Computed values

monoclinic Mg2CrTaO6 (magnesium chromium tantalum oxide) (No. 11) / r2SCAN+U / mean Mg Bader volume 4.9 Å3 / mean Cr Bader volume 7.7 Å3 / mean Ta Bader volume 8.8 Å3 / mean O Bader volume 12.6 Å3
monoclinic Ta-W-Mo compound Ta6W2Mo (No. 12) / DFT (r2SCAN) / mean Ta Bader volume 16.5 Å3 / mean W Bader volume 19.3 Å3 / mean Mo Bader volume 17.0 Å3
MoCo2Rh (Ama2) / DFT (r2SCAN) / mean Mo Bader volume 13.0 Å3 / mean Co Bader volume 11.2 Å3 / mean Rh Bader volume 14.8 Å3
NbPd15Sn4 (P4/mmm) / DFT (r2SCAN) / mean Nb Bader volume 12.7 Å3 / mean Pd Bader volume 16.1 Å3 / mean Sn Bader volume 15.7 Å3
Cu6InAl (Pmm2) / DFT (r2SCAN) / mean Cu Bader volume 13.3 Å3 / mean In Bader volume 15.8 Å3 / mean Al Bader volume 8.1 Å3
monoclinic Mg-Al-Sn compound Mg17Al11Sn (No. 8) / DFT (r2SCAN) / mean Mg Bader volume 8.5 Å3 / mean Al Bader volume 35.7 Å3 / mean Sn Bader volume 43.8 Å3
triclinic Ca2MoN3 (calcium molybdenum nitride) (No. 2) / DFT (r2SCAN) / mean Ca Bader volume 12.9 Å3 / mean Mo Bader volume 12.8 Å3 / mean N Bader volume 17.3 Å3
tetragonal CsK2Ca2Cl7 (cesium potassium calcium chloride) (No. 139) / r2SCAN+rVV10 / mean Cs Bader volume 38.4 Å3 / mean K Bader volume 23.9 Å3 / mean Ca Bader volume 12.4 Å3 / mean Cl Bader volume 35.8 Å3
V2Co3Si (P63/mmc) / DFT (r2SCAN) / mean V Bader volume 10.3 Å3 / mean Co Bader volume 12.3 Å3 / mean Si Bader volume 12.0 Å3
tetragonal Rh-Cu-Ga compound Rh4CuGa5 (No. 123) / DFT (r2SCAN) / mean Rh Bader volume 16.3 Å3 / mean Cu Bader volume 12.4 Å3 / mean Ga Bader volume 11.4 Å3
hexagonal Sc-Nb-Sn compound ScNb6Sn6 (No. 191) / DFT (r2SCAN) / mean Sc Bader volume 13.3 Å3 / mean Nb Bader volume 17.3 Å3 / mean Sn Bader volume 26.4 Å3
rhombohedral Ac2H4Te (No. 166) / DFT (r2SCAN) / mean Ac Bader volume 24.4 Å3 / mean H Bader volume 10.7 Å3 / mean Te Bader volume 40.5 Å3